{"formula": "MgFe2Al2GeV2O12", "sg": "R3", "case": "start: HSE06", "xc": "DFT (HSE06)", "bandgap of the HSE06 calculation used as input to G0W0 [eV]": 1.66}